First-principles data

crystal & space group & theory & result \\
\hline
Ba$_{3}$(CO$_{3}$)Cl$_{4}$ & Pnma, orthorhombic & r2SCAN & formation energy -2.73 eV per atom \\
BFe4Tb & P6/mmm, no. 191 & r2SCAN & density 8.29 g/cm³; energy above competing phases 20 meV/atom; states at Fermi level 0.40 per eV per atom \\
La$_{6}$Ge$_{3}$SeS$_{2}$ & C2/m, monoclinic & r2SCAN+rVV10 & elastic constant (C11) 142 GPa; elastic constant (C12) 26.5 GPa; elastic constant (C13) 24.0 GPa; elastic constant (C22) 111 GPa; elastic constant (C23) 61.2 GPa; elastic constant (C33) 110 GPa \\
TlCdAsSe$_{3}$ & Pmn2$_{1}$, orthorhombic & r2SCAN & volume 31.1 Å³ per atom \\